DFT results

1. La2Ni2Zn [P4/mbm]: r2SCAN meta-GGA average La Bader charge 1.22 e, average Ni Bader charge -0.92 e, average Zn Bader charge -0.59 e
2. Na4AuTl (011) [Fmmm], Na-terminated, with Na and Na beneath: r2SCAN meta-GGA outward relaxation of surface Na atoms relative to the slab center 0.06 angstrom
3. In40O60 glass, silver at the indium position: HSE06 hybrid DFT (remark: this method missed its lab check; a learned potential made the glass) 1σ site-to-site variation in the vertical trap level above EV, charge state change -1 to 0 0.24 eV, 1σ site-to-site variation in the vertical trap level above EV, charge state change -2 to -1 0.27 eV
4. GaRhSe3 [P21/m]: r2SCAN+SOC valence-band spin-splitting energy 0.00 meV, valence-band spin-splitting coefficient α 0.00 eV Å, spin splitting of the conduction band 0.00 meV, conduction-band spin-splitting constant α 0.00 eV Å